Within r²SCAN+rVV10, monoclinic NiZr₂Te₄ (Cm) is found to have a sunlight absorbed by an opaque piece of 55 %, a daylight through a 10 nm film of 33 %, a width of hyperbolic range of 0.00 eV and a mean interband ε2 from 800 to 2500 nm of 21.
Within r2SCAN, rhombohedral Y₂CTe (R3̄m) is found to have a sunlight absorbed by an opaque piece of 65 %, a daylight through a 10 nm film of 40 %, a width of hyperbolic range of 0.00 eV and a mean interband ε2 from 800 to 2500 nm of 4.8.
pilsenite (Bi4Te3) (R-3m) was studied in r²SCAN+rVV10, where its sunlight absorbed by an opaque piece equals 34 %, its daylight through a 10 nm film equals 7 %, its width of hyperbolic range equals 0.00 eV and its mean interband ε2 from 800 to 2500 nm equals 36.
Within r²SCAN+rVV10, CaZnSb2 (Pnma) is found to have a sunlight absorbed by an opaque piece of 50 %, a daylight through a 10 nm film of 36 %, a width of hyperbolic range of 0.00 eV and a mean interband ε2 from 800 to 2500 nm of 31.
orthorhombic MgAgAs (Pnma) was studied in r2SCAN, where its sunlight absorbed by an opaque piece equals 57 %, its daylight through a 10 nm film equals 23 %, its width of hyperbolic range equals 0.00 eV and its mean interband ε2 from 800 to 2500 nm equals 4.2.